First-principles data

[r²SCAN] CaY2O (space group R-3m): shear modulus = 29 GPa, Young's modulus = 74 GPa
[r²SCAN] Sc3Zr2TiN6 (space group C2/m): shear modulus = 177 GPa, Young's modulus = 425 GPa, Poisson ratio = 0.20, density = 5.51 g/cm³, hydrostatic bulk modulus = 239 GPa, universal anisotropy index = 0.01
[r²SCAN] monoclinic Pd₃SbAs (space group C2/m, No. 12): shear modulus = 28.4 GPa, Young's modulus = 78.5 GPa, Poisson ratio = 0.38, density = 9.48 g/cm³, hydrostatic bulk modulus = 107 GPa, universal anisotropy index = 3.0
[r²SCAN] tetragonal Al₄Co₅Cr (space group P4/mmm, No. 123): shear modulus = 124 GPa, Young's modulus = 307 GPa, Poisson ratio = 0.24, density = 6.64 g/cm³, hydrostatic bulk modulus = 197 GPa, universal anisotropy index = 0.69